Simulation summary

[r2SCAN+rVV10] C10H16N6O4S (space group P-1): average atomic basin volume of carbon from Bader analysis = 8.8 Å³, average atomic basin volume of hydrogen from Bader analysis = 4.3 Å³, average atomic basin volume of oxygen from Bader analysis = 17.6 Å³, average atomic basin volume of nitrogen from Bader analysis = 15.8 Å³, average atomic basin volume of sulfur from Bader analysis = 5.2 Å³
[r2SCAN+rVV10] C11H17NO2 (space group P2_1, monoclinic): average atomic basin volume of carbon from Bader analysis = 9.2 Å³, average atomic basin volume of hydrogen from Bader analysis = 5.5 Å³, average atomic basin volume of oxygen from Bader analysis = 15.4 Å³, average atomic basin volume of nitrogen from Bader analysis = 14.5 Å³
[DFT (r2SCAN)] RhRuTi2 (space group Fm-3m, cubic): average atomic basin volume of titanium from Bader analysis = 9.3 Å³, average atomic basin volume of ruthenium from Bader analysis = 19.9 Å³, average atomic basin volume of rhodium from Bader analysis = 19.6 Å³
[DFT (r2SCAN)] TcLi8O6 (space group R-3, rhombohedral): average atomic basin volume of lithium from Bader analysis = 2.8 Å³, average atomic basin volume of technetium from Bader analysis = 10.8 Å³, average atomic basin volume of oxygen from Bader analysis = 15.4 Å³